First-principles data

BaTe4O9 (No. 15); r2SCAN; band center of the strongest IR absorption 248 cm-1; integrated IR intensity (strongest peak) 2054 km/mol; sum of IR intensities 12277 km/mol; highest polar LO phonon frequency 793 cm-1
BaFe(BO3)2 (No. 2); r2SCAN+U and HSE06; band center of the strongest IR absorption 1122 cm-1; integrated IR intensity (strongest peak) 5652 km/mol; sum of IR intensities 12804 km/mol; highest polar LO phonon frequency 1375 cm-1
MgSbF6 (R-3); r2SCAN and HSE06; band center of the strongest IR absorption 406 cm-1; integrated IR intensity (strongest peak) 1490 km/mol; sum of IR intensities 2732 km/mol; highest polar LO phonon frequency 574 cm-1
C24H20BNa (I-42m); r2SCAN+rVV10 and r2SCAN; band center of the strongest IR absorption 731 cm-1; integrated IR intensity (strongest peak) 298 km/mol; sum of IR intensities 1872 km/mol; highest polar LO phonon frequency 3196 cm-1
manganosite (MnO); r2SCAN+U and HSE06; band center of the strongest IR absorption 256 cm-1; integrated IR intensity (strongest peak) 1375 km/mol; sum of IR intensities 1375 km/mol; highest polar LO phonon frequency 543 cm-1; vs experiment: zone-centre LO phonon 552 cm⁻¹ (infrared reflectivity oscillator fit)
Cd3PCl3 (No. 164); r2SCAN+rVV10 and r2SCAN; band center of the strongest IR absorption 116 cm-1; integrated IR intensity (strongest peak) 165 km/mol; sum of IR intensities 1094 km/mol; highest polar LO phonon frequency 395 cm-1
Sr2OSe (P4/nmm); r2SCAN+rVV10 and r2SCAN; band center of the strongest IR absorption 329 cm-1; integrated IR intensity (strongest peak) 961 km/mol; sum of IR intensities 1937 km/mol; highest polar LO phonon frequency 496 cm-1
melilite-type Pr2Be2GeO7; r2SCAN; band center of the strongest IR absorption 537 cm-1; integrated IR intensity (strongest peak) 1510 km/mol; sum of IR intensities 9291 km/mol; highest polar LO phonon frequency 1005 cm-1